Computed values

When AgCuGa2Se4 in I-4 is calculated with HSE, the cell volume V (Z = 2) is 377.8 Å³.
We ran r²SCAN on Ba3ZnRuIrO9 in P-3m1 and found that its cell volume V (30 atoms) is 411.9 Å³.
We ran r²SCAN on LiNbO3 in Pbcm and found that its cell volume V is 424.8 Å³, its number of atoms in the cell is 40 and its volume per atom is 10.62 Å³.
We ran GGA-PBEsol on LiMgGaO3 in Imm2 and found that its cell volume V is 106.5 Å³, its number of formula units Z is 2 and its volume per atom is 8.878 Å³.
When ilmenite-type ZnTiO3 in R-3 is calculated with Hartree-Fock, the cell volume V (hexagonal axes, 30 atoms) is 316.7 Å³.
When Ag3Cu3Sn2 in Pm is calculated with PET-OMAD-S (machine-learned potential), the cell volume V is 128.1 Å³ and the number of formula units Z is 1.
We ran HSE on Al5Bi3Se3 in Pmm2 and found that its cell volume V (Z = 1) is 331.1 Å³ and its volume per atom is 30.10 Å³.
When Ba2SrCl6 in P-62m is calculated with r2SCAN+D3(BJ), the cell volume V is 246.7 Å³ and the number of formula units Z is 1.